Computed values

Formula; Symmetry; Functional; L*; CIELAB a* (+ red, − green); b* (CIELAB color); Chroma C*
CaPdZn; P-62m, hexagonal; r²SCAN; 86; 0.00; 14; 14
Ag5Sb; C2/m, monoclinic; r²SCAN; 85; 1; -2; 2
TiPdPt; Pnma, orthorhombic; r²SCAN; 78; 1; 2; 2
HoPtIn; P-62m; r²SCAN; 75; -1; -1; 2
YHfPt; P4/nmm; r²SCAN; 74; 4; 7; 8
BaAgIn2; R-3m, rhombohedral; r²SCAN; 70; 7; -2; 7
Zr2ZnGa; P4/mmm, tetragonal; r²SCAN; 75; 2; 0.00; 2
Sc3RuPt2; P4/mmm; r²SCAN; 74; 9; 9; 13
VWRuPt; Pmmm, orthorhombic; r²SCAN; 83; 0.00; 2; 2
Y2Al2Ge2C; I4/mmm, tetragonal; r²SCAN; 78; -1; 8; 8
LaMgIr4; F-43m, cubic; r²SCAN; 85; 5; -5; 6
ScCo2Ga3; P6/mmm, hexagonal; r²SCAN; 73; 7; 3; 8
LaAgGa3; I4mm, tetragonal; r²SCAN; 81; 2; 3; 4
Mg2RhGe2; P4/mbm; r²SCAN; 74; 0.00; -5; 5
K2Au3; Immm, orthorhombic; r²SCAN; 74; -5; 0.00; 5
Ba4MgAg; P4/mmm; r²SCAN; 72; 5; 1; 5
CsCl-type MgPd; -; r²SCAN; 83; 0.00; 10; 10
Ti3Cr8Al; R3m, rhombohedral; r²SCAN; 85; -1; 4; 4
CaAlGe; P6_3/mmc, hexagonal; r²SCAN; 75; 2; -1; 2
HfVCo; Imma, orthorhombic; r²SCAN; 82; 1; 2; 2
ZrCoBN; P4/nmm, tetragonal; r²SCAN; 73; 2; -2; 3
YTaN2; R-3m, rhombohedral; r²SCAN; 90; -2; 11; 12
Ti3CoIr2; P4/mmm; r²SCAN; 77; 2; 0.00; 2
BaNi5P2; Immm, orthorhombic; r²SCAN; 76; -1; 4; 5
Ti8MoSi2; C2/m, monoclinic; r²SCAN; 78; 1; 2; 2
V4GeAsN2; P-6m2, hexagonal; r²SCAN; 79; -1; 6; 6
LaYCo4P4; P4/mmm, tetragonal; r²SCAN; 72; 1; 4; 4
GaZr4S8; F-43m, cubic; r²SCAN; 50; -2; -23; 23
SrNi6Sn6; Immm; r²SCAN; 75; 1; 0.00; 1
Y5ZrIr6; Cmmm, orthorhombic; r²SCAN; 74; 8; 16; 18
MgInSn4; P2_1/c, monoclinic; r²SCAN; 93; 0.00; 0.00; 0.00
Mg3RhGa3; C2/m, monoclinic; r²SCAN; 84; 2; 0.00; 2